| crystal | symmetry | case | functional | remark | result |
|---|---|---|---|---|---|
| ScAl3C3 | P63/mmc | electrons | r2SCAN + SOC | The undoped crystal's own electrons and holes change the coefficient by 10 μV/K or more up to 10¹⁹ per cm³ at 600 K and up to 10²⁰ at 900 K, and the second set's often at heavier doping and lower temperature too. Those values hang on the gap, and on giving electrons and holes the same relaxation time. r2SCAN usually makes a gap too narrow. HSE06 gives these bands a gap of 0.74 eV | maximum power factor per unit relaxation time (PF/τ) at room temperature 12 ×10¹⁰ W/(m K² s); maximum power factor per unit relaxation time (PF/τ) at 600 K 36 ×10¹⁰ W/(m K² s); maximum power factor per unit relaxation time (PF/τ) at 900 K 63 ×10¹⁰ W/(m K² s) |
| Au1 I7 Pb2 | P$\bar{1}$ | - | r2SCAN + SOC | The undoped crystal's own electrons and holes change the coefficient by 10 μV/K or more up to 10¹⁸ per cm³ at 600 K and up to 10¹⁹ at 900 K, and the second set's often at heavier doping and lower temperature too. Those values, of which some even have their sign reversed, hang on the gap, and on giving electrons and holes the same relaxation time. r2SCAN usually makes a gap too narrow. HSE06 gives these bands a gap of 1.29 eV | σ/τ at zero doping and T = 600 K 0.0036 ×10¹⁸ per Ω m s; σ/τ at zero doping and T = 900 K 0.094 ×10¹⁸ per Ω m s |
| Zn2Al | Cmcm | - | PBEsol+D3(BJ) | - | D(E) averaged from about 0.4 eV below to about 0.4 eV above E$_{F}$ 0.289 states/eV per atom |
| m-HfO$_{2}$ | - | pair made of a Sr substitutional on Hf and a F interstitial | hybrid DFT (HSE06) | Sr_Hf–F_i can rearrange into a lower defect | net spin magnetic moment m$_{s}$ at defect charge -3 0 μ_B |
| InRhF6 | C2/m | - | r2SCAN + SOC | - | valence-band spin splitting Δ$_{v}$ 0.00 meV; valence-band linear Rashba/Dresselhaus spin-splitting coefficient 0.00 eV Å; spin splitting Δ$_{CB}$ 0.00 meV; SOC-induced spin-splitting parameter α (conduction band) 0.00 eV Å |
| PtAsP | P213 | holes | r2SCAN + SOC | The undoped crystal's own electrons and holes change the coefficient by 10 μV/K or more up to 10¹⁸ per cm³ at 900 K, and the second set's often at heavier doping and lower temperature too. Those values hang on the gap, and on giving electrons and holes the same relaxation time. r2SCAN usually makes a gap too narrow. HSE06 gives these bands a gap of 1.10 eV | Seebeck coefficient (1e+18 cm⁻³ doping, 600 K) 615 μV K⁻¹; Seebeck coefficient (1e+19 cm⁻³ doping, 600 K) 419 μV K⁻¹; Seebeck coefficient (1e+20 cm⁻³ doping, 600 K) 231 μV K⁻¹; Seebeck coefficient (1e+21 cm⁻³ doping, 600 K) 80 μV K⁻¹ |
| Mg3MoN4 | Pmn21 | N 1s core level, reference: TiN, in space group 225 | DFT (r2SCAN) | - | binding energy relative to the valence band maximum 394.57 eV; core-level shift -2.60 eV; ΔBE (initial-state contribution) -3.41 eV; final-state contribution to the core-level shift 0.81 eV |
| Fe1 Ge1 Mn1 | P$\bar{6}$2m | neutral Mn vacancy, 27-atom cell, from the pure elements | AM05 | doubtful: it includes the strain energy of another functional's geometry | formation energy E$_{f}$ 1.40 eV |